compound & space group & system & functional & remark & result \\
\hline
Ca$_{2}$NbO$_{3}$N & #36 & - & HSE06 hybrid DFT & - & ε$_{∞}$ 4.19; n 2.05; double refraction 0.195; below-bandgap Fresnel reflectance 0.118; electronic part of the polarisability (α$_{el}$) 12.2 Å³ per formula unit \\
Pnma LaCrO3(001) on F-43m InAs(110) & - & - & r2SCAN+rVV10 with HSE06 band edges & - & barrier height for holes going from the film to the substrate -1.82 eV; barrier height for electrons going from the substrate to the film 2.29 eV \\
Ba4BiS2 & Cmcm & - & r2SCAN+rVV10 & - & ⟨V$_{Bader}$⟩(Ba) 32.3 Å³; ⟨V$_{Bader}$⟩(Bi) 62.6 Å³; ⟨V$_{Bader}$⟩(S) 38.1 Å³ \\
CsLiMg2Cl6 & C2/c & - & r2SCAN+rVV10 & - & principal component of the electric field gradient at the cesium site 7.02 ×10²¹ V/m²; EFG asymmetry (Cs) 0.53; Cs NQCC (absolute value) 0.582 MHz; maximum cesium nuclear quadrupole resonance (NQR) frequency 0.121 MHz; principal component of the electric field gradient at the lithium site 0.035 ×10²¹ V/m²; EFG asymmetry (Li) 0.03 \\
CoSn(PO$_{4}$)$_{2}$ & #11 & - & r2SCAN+U & - & hole mass 8° off the bc-plane normal 4.3 m_e; hole effective mass m$_{h}$* at 8° from [001] 18 m_e \\
Nb$_{4}$WGe$_{3}$ & #140 & - & PET-OMat-S (machine-learned potential) & - & formation energy from the elements -0.40 eV atom⁻¹ \\
cubic BaSnO$_{3}$(100) contacted by rhombohedral Pt$_{3}$Te$_{4}$(0001) & - & - & r2SCAN+rVV10 with HSE06 band edges & this method failed a lab check: a barrier's change between two metals on one substrate & Schottky barrier Φ$_{n}$ 0.807 eV; Schottky barrier Φ$_{p}$ 1.78 eV \\
LuInSe2 & R-3m & - & r2SCAN meta-GGA & - & lowest ω$_{opt}$(Γ) (< 0 if imaginary) 32.19 1/cm \\
HfTi$_{2}$N$_{3}$ & #71 & - & r2SCAN meta-GGA & - & V/N 10.3 Å³ per atom \\
La$_{3}$Rh$_{2}$Ga$_{2}$ & #57 & - & r2SCAN meta-GGA & - & La 5d PDOS per atom integrated over occupied states 2.1; normalized first moment of the occupied La 5d projected density of states about E$_{F}$ -2.09 eV; La 4f PDOS per atom integrated over occupied states 0.2; normalized first moment of the occupied La 4f projected density of states about E$_{F}$ -1.61 eV; Rh 4d PDOS per atom integrated over occupied states 8.3; normalized first moment of the occupied Rh 4d projected density of states about E$_{F}$ -2.47 eV \\
melt-quenched amorphous Ta$_{0.54}$Ti$_{0.36}$Si$_{0.1}$O$_{2.27}$ & - & - & r2SCAN+rVV10 & a learned potential made the glass & density ρ 6.07 g/cm^3 \\
Ba$_{4}$AgAuO$_{6}$ & #63 & N at the O position, Wyck. 8e, frac. coords [0.15, 0, 0] & r2SCAN with HSE06 band edges & - & charge-state transition level (2+/+) referenced to the VBM 0.38 eV; charge-state transition level (2+/+) under the CBM 2.68 eV; donor ionization energy (+/0) 2.52 eV; acceptor ionization energy (0/-) 1.47 eV; charge-state transition level (0/-) under the CBM 1.59 eV \\
Sc4NiPd3 & Im-3m & neutral Ni vacancy, Ni-rich & r2SCAN meta-GGA & - & formation energy E$_{f}$ 1.08 eV \\
Ba$_{2}$Mg$_{3}$In$_{4}$Al & #115 & - & r2SCAN meta-GGA & - & free-carrier plasma frequency 4.11 eV; root-mean-square Fermi velocity 6.97 ×10⁵ m/s; figure of merit ρ$_{0λ}$ 21.7 ×10⁻¹⁶ Ω m²; ω$_{p}$,min 2.41 eV; maximum plasma energy ħω_p 4.74 eV; best-axis ρλ 16.8 ×10⁻¹⁶ Ω m² \\
Hf$_{6}$CuSb$_{2}$ & #189 & - & r2SCAN meta-GGA & - & principal component of the electric field gradient at the copper site -1.13 ×10²¹ V/m²; EFG asymmetry (Cu) 0.00; Cu NQCC (absolute value) 6.03 MHz; maximum copper nuclear quadrupole resonance (NQR) frequency 3.02 MHz; principal component of the electric field gradient at the antimony site 0.87 ×10²¹ V/m²; EFG asymmetry (Sb) 0.00 \\
Ba$_{2}$SrAg & #99 & - & r2SCAN meta-GGA & - & V/N 46.3 Å³ per atom \\
Li(H$_{2}$S)(SH) & #12 & - & r2SCAN+rVV10 & - & principal component of the electric field gradient at the lithium site 0.071 ×10²¹ V/m²; EFG asymmetry (Li) 0.72; Li NQCC (absolute value) 0.069 MHz; maximum lithium nuclear quadrupole resonance (NQR) frequency 0.037 MHz \\
Zr$_{3}$RhIrIn$_{3}$ & #174 & - & PBEsol + SOC & - & room-temperature resistivity 38.0 uOhm cm \\
NaGe(CO$_{3}$)(PO$_{4}$) & #11 & - & r2SCAN meta-GGA & - & Ge NQCC (absolute value) 18.9 MHz; maximum germanium nuclear quadrupole resonance (NQR) frequency 3.13 MHz; principal component of the electric field gradient at the carbon site 2.64 ×10²¹ V/m²; EFG asymmetry (C) 0.67; principal component of the electric field gradient at the phosphorus site -0.51 ×10²¹ V/m²; EFG asymmetry (P) 0.21 \\
C$_{26}$H$_{36}$B$_{10}$O$_{8}$ & #2 & - & r2SCAN+rVV10 & - & conduction-band effective mass 6.30 m_e \\
tetragonal SiS$_{2}$ & #122 & - & r2SCAN meta-GGA & - & computed direct band gap 3.700 eV \\
Ba$_{5}$Si$_{6}$ & #65 & - & r2SCAN meta-GGA & - & compression modulus 40 GPa \\
LuGaO$_{3}$ & #74 & in the LuAlO$_{3}$ lattice & PBEsol+D3 & - & computed direct band gap 4.528 eV \\
NaLiCdTiO$_{4}$ & #82 & (001)-plane biaxial strain: +3%, cell clamped out of plane & CHGNet 0.3.0 (machine-learned potential) & - & strain energy E$_{s}$ 9.065 meV per atom; mean in-plane normal stress in the tension-positive convention 3.231 GPa \\
Mn$_{2}$Ir & #63 & double counting: fixed, kelvin: 600 & r2SCAN+DMFT at 600 K with a fixed double counting & - & magnetic-ion character at the poorer band edge in DMFT, set to 0 if gapless or if a wide band determines the gap 0.00 % \\
CdZnTeSe & R3m & - & r2SCAN+rVV10 & - & first moment of the normalized cadmium partial phonon density of states 99 1/cm; first moment of the normalized zinc partial phonon density of states 141 1/cm; first moment of the normalized tellurium partial phonon density of states 115 1/cm; first moment of the normalized selenium partial phonon density of states 152 1/cm \\
Au$_{3}$ZnGa$_{2}$ & #59 & - & r2SCAN meta-GGA & - & first-neighbor distance r(Au–Ga) 2.59 angstrom; first-neighbor distance r(Au–Zn) 2.60 angstrom \\
PdRhO$_{4}$ & #43 & - & HSE06 hybrid DFT & - & max abs(m) in Rh atomic spheres 0.49 μ_B; max abs(m) in O atomic spheres 0.17 μ_B \\
TlNpNbO6 & P-31c & - & r2SCAN+U & - & Np local moment 1.06 μ_B; O local moment -0.05 μ_B \\
Y$_{4}$Ru$_{3}$Ag & #123 & - & r2SCAN meta-GGA & - & imaginary part of the interband dielectric function at 3 eV 9.3; imaginary part of the interband dielectric function at 5 eV 9.0 \\
Os(0001) on top of graphite-structured C(0001) & - & - & r2SCAN+rVV10 & this method failed its lab check & wetting angle θ 154 deg \\
RaInSb & #62 & - & r2SCAN+rVV10 & - & N(E$_{F}$) including spin-orbit coupling 0.06 per eV per atom \\